DFT (r2SCAN) run on AlBN2 (R3m), +3% (0001) biaxial strain finished: lowest ω_opt(Γ) (< 0 if imaginary) = 310.9 cm^-1
DFT (PBEsol) run on Ta2NbV3C3 (P3m1) finished: lowest ω_opt(Γ) (< 0 if imaginary) = 55.90 cm^-1, phonon resistivity ρph perpendicular to c at T = 300 K = 32.06 uOhm cm, ρc (phonon-limited, 300 K) = 29.13 uOhm cm, EPC constant λ = 0.167, electronic MFP λe (T = 300 K) = 9.874 nm
MACE-MPA-0 (machine-learned potential) run on wurtzite ZnO (P63mc), +1.2% biaxial strain in the (10-10) plane finished: lowest ω_opt(Γ) (< 0 if imaginary) = 92.77 cm^-1
hybrid DFT (HSE06) run on Ta4Au (Fmmm) finished: lowest ω_opt(Γ) (< 0 if imaginary) = 34.35 cm^-1
SevenNet-0 (machine-learned potential) run on MgYScPt2 (I-4m2) finished: lowest ω_opt(Γ) (< 0 if imaginary) = 56.83 cm^-1
DFT (r2SCAN) run on MgZnSSe (P-4m2), +3% (001) biaxial strain finished: lowest ω_opt(Γ) (< 0 if imaginary) = 60.79 cm^-1, mean clamped-ion dielectric constant = 4.918, mean long-wavelength refractive index = 2.218, ne − no = -0.062
hybrid DFT (HSE06) run on IrPS (P213), uniaxial strain ∥ [001]: +1.2% finished: lowest ω_opt(Γ) (< 0 if imaginary) = 141.6 cm^-1
SevenNet-l3i5 (machine-learned potential) run on Sr2AuO2Br (R-3m) finished: lowest ω_opt(Γ) (< 0 if imaginary) = 45.64 cm^-1
hybrid DFT (HSE06) run on RbYIn2F6 (R3) (remark: doubtful) finished: lowest ω_opt(Γ) (< 0 if imaginary) = 28.64 cm^-1
DFT (r2SCAN) run on LaLu3S4F4 (Imm2) finished: lowest ω_opt(Γ) (< 0 if imaginary) = 57.39 cm^-1, mean clamped-ion dielectric constant = 5.340, mean long-wavelength refractive index = 2.311
DFT (PBEsol) run on InGa3AlN5 (Imm2) finished: lowest ω_opt(Γ) (< 0 if imaginary) = 97.83 cm^-1
PET-OMat-S (machine-learned potential) run on 1T-palladium ditelluride finished: lowest ω_opt(Γ) (< 0 if imaginary) = 73.50 cm^-1
DFT (PBEsol) run on LaNbB4 (P6/mmm) finished: lowest ω_opt(Γ) (< 0 if imaginary) = 151.1 cm^-1
SevenNet-l3i5 (machine-learned potential) run on Ni2AgCuIn2 (P3m1), -2% biaxial strain in the (11-20) plane finished: lowest ω_opt(Γ) (< 0 if imaginary) = 60.69 cm^-1
DFT (PBEsol) run on BaCu2HfTe4 (I222) finished: lowest ω_opt(Γ) (< 0 if imaginary) = -57.12 cm^-1
PET-OMat-S (machine-learned potential) run on V4Mn5 (I4/mmm) finished: lowest ω_opt(Γ) (< 0 if imaginary) = 158.3 cm^-1
DFT (PBEsol) run on Mg4CdZnO6 (P2/m) finished: lowest ω_opt(Γ) (< 0 if imaginary) = 110.4 cm^-1, mean clamped-ion dielectric constant = 3.999, lattice thermal conductivity (κxx + κyy + κzz)/3 at 300 K = 4.795 W/m·K, directionally averaged lattice thermal conductivity at 300 K without isotope scattering = 4.861 W/m·K, mean long-wavelength refractive index = 2.000
DFT (PBEsol) run on GaPSSe3 (P1), +1.5% biaxial strain in the (001) plane, other dimensions held finished: lowest ω_opt(Γ) (< 0 if imaginary) = 51.21 cm^-1, mean clamped-ion dielectric constant = 7.131, mean long-wavelength refractive index = 2.671
DFT (PBEsol) run on RbKBaSrCl6 (R3) finished: lowest ω_opt(Γ) (< 0 if imaginary) = 56.29 cm^-1, mean clamped-ion dielectric constant = 2.514, mean long-wavelength refractive index = 1.586, ne − no = -0.009
DFT (PBEsol) run on In4NAs3 (Pmm2) finished: lowest ω_opt(Γ) (< 0 if imaginary) = 43.05 cm^-1
HISS run on CuAuAgIn (I-4m2) finished: lowest ω_opt(Γ) (< 0 if imaginary) = 93.49 cm^-1
DFT (r2SCAN) run on RbK2TlBr4 (P2/m), +2.4% (001) biaxial strain finished: lowest ω_opt(Γ) (< 0 if imaginary) = 29.77 cm^-1, mean clamped-ion dielectric constant = 2.808, mean long-wavelength refractive index = 1.676
DFT (PBEsol) run on Sc2PdAu3 (P4mm) finished: lowest ω_opt(Γ) (< 0 if imaginary) = 68.61 cm^-1
DFT (r2SCAN) run on PtNi3O6 (R3), +3% biaxial strain in the (0001) plane finished: lowest ω_opt(Γ) (< 0 if imaginary) = 174.5 cm^-1